- HfC contact to β-Ga₂O₃(100): r²SCAN energy per unit interface area -1.49 J/m^2
- IrSi contact to SiGe(001): r2SCAN with HSE06 band edges electron injection barrier 0.754 eV, hole injection barrier 0.280 eV
- Sc5Nb2O12 (space group C2/m), -1% biaxial strain in the (100) plane: GGA-PBEsol lowest Γ-point phonon frequency excluding acoustic modes (imaginary reported as negative) 89.55 1/cm
- film of a-Nd₀.₆Sc₀.₄O₁.₅ on GaN: r2SCAN with hybrid band edges (remark: a learned potential made the glass; this method failed a lab check: barrier for electrons; 4f levels left out) conduction band offset (CBO, the insulator relative to the semiconductor) 1.579 eV
- orthorhombic Ti₂Cu₃Ga (space group Cmmm): r²SCAN (remark: doubtful) lowest Γ-point phonon frequency excluding acoustic modes (imaginary reported as negative) 116.0 1/cm
- cubic ScZrCoZn (space group F4̄3m): r²SCAN imaginary part of the interband dielectric function at 0.5 eV 34, imaginary part of the interband dielectric function at 0.75 eV 43, imaginary part of the interband dielectric function at 1 eV 27, imaginary part of the interband dielectric function at 1.25 eV 18, imaginary part of the interband dielectric function at 1.5 eV 17, imaginary part of the interband dielectric function at 2 eV 17
- rhombohedral IGZO (ZnInGaO₄) (space group R3m), arsenic-for-oxygen substitution, at (0, 0, 0.36), Wyckoff 3a: r2SCAN with HSE06 band edges (remark: further charges may be stable) ε(0/−1) − Ev 2.63 eV, Ec − ε(0/−1) 0.37 eV
- hexagonal CaLaPd₈B₂ (space group P6/mmm): r²SCAN B 2p orbital occupancy per atom 2.3, occupied B 2p band center relative to the Fermi level -4.62 eV
- triclinic Cs₃Fe₂AuAl₂H₁₂ (space group P1̄): HSE calculated direct band gap 3.20 eV, calculated electronic band gap Eg with SOC included 3.10 eV
- monoclinic C₈H₁₄Cl₂Cu₂N₄S₂ (space group P2₁/c): r2SCAN+rVV10 formation energy relative to the convex hull 187 meV/atom, E_coh 4.29 eV per atom, density ρ 1.98 g/cc
- SrPdAgGe2 (space group I-4m2): r²SCAN 400–700 nm absorption cross section per volume of a sphere in water in the small-particle limit 24 μm²/μm³, 700–1350 nm absorption cross section per volume of a sphere in water in the small-particle limit 9.1 μm²/μm³
- Y2CuGe4O12 (space group P-1), at 300 K: r²SCAN lattice thermal conductivity along the a axis 4.0 W/mK, b-axis lattice thermal conductivity 3.9 W/mK, κph ∥ c 3.8 W/mK
- cubic Ba₂TmReO₆ (space group Fm3̄m): r²SCAN enthalpy of formation -2.97 eV per atom
- triclinic Mg₂ScCl₆ (space group P1̄): r2SCAN+rVV10 shifted to the HSE06 gap long-wavelength refractive index 1.91, ε∞ 3.64, zero-frequency electronic birefringence Δn(0) 0.411, birefringence Δn at 589 nm 1.811, lowest photon energy with direct absorption coefficient α_dir ≥ 1 μm⁻¹ 1.75 eV
- tetragonal LuFeC (space group P4₂/mmc), double counting: fixed, bands: r2scan, kelvin: 600: r2SCAN+DMFT at 600 K with a fixed double counting, paramagnetic gap in the paramagnetic DMFT spectral function 0.0 eV
- Mg30CoVO32 (space group P4/mmm): r2SCAN+U electron effective mass along c 4.1 mₑ
- cubic NaBa₄Bi₃O₁₂ (space group Im3̄m): r²SCAN elastic stiffness constant C11 205 GPa, elastic stiffness constant C12 52.0 GPa, elastic stiffness constant C44 53.7 GPa
- orthorhombic KCuPuTe₃ (space group Cmcm): r2SCAN+rVV10 calculated band gap 0.15 eV
- orthorhombic WO(PO₄) (space group P2₁2₁2₁): r2SCAN+U and HSE06 static k value 10.7
- IrCu7 (space group Fm-3m): vdW-DF-cx mean density of states in a window of roughly ±0.2 eV centred on EF 0.454 states/eV per atom
- hexagonal Sc₆RuSe₂ (space group P6̄2m), under an applied pressure of 12 GPa: GGA-PBEsol V/N 17.2 Å3/atom
- monoclinic NaCaSiO₃(OH) (space group P2₁), electron carriers: r2SCAN + SOC peak relaxation-time-normalized power factor at 300 K 2.8 ×10¹⁰ W/(m K² s), peak relaxation-time-normalized power factor at 600 K 8.0 ×10¹⁰ W/(m K² s), peak relaxation-time-normalized power factor at 900 K 14 ×10¹⁰ W/(m K² s)
- cubic ScRu₂Bi (space group Fm3̄m): r²SCAN Sc 3d orbital occupancy per atom 1.9, occupied Sc 3d band center relative to the Fermi level -2.91 eV, Ru 4d orbital occupancy per atom 7.6, occupied Ru 4d band center relative to the Fermi level -2.72 eV, Bi 6s orbital occupancy per atom 1.5, occupied Bi 6s band center relative to the Fermi level -12.82 eV
- CaPd4Al6 (space group P-6m2): r²SCAN (remark: metallic, and in good metals electrons carry most of the heat) K/μ 2.71, speed of sound (longitudinal) 5.60 km/s, S-wave velocity VS 2.79 km/s, average sound velocity 3.13 km/s, Debye temperature 364 K, minimum lattice thermal conductivity 0.95 W/mK